{"formula": "CuC4N3", "sg": "No. 31", "xc": "derived from perturbation theory for the dielectric response (r²SCAN)", "birefringence in the layer plane": 0.764}
{"formula": "BiPSe2S2", "sg": "No. 2", "xc": "derived from perturbation theory for the dielectric response (r²SCAN)", "birefringence in the layer plane": 0.321}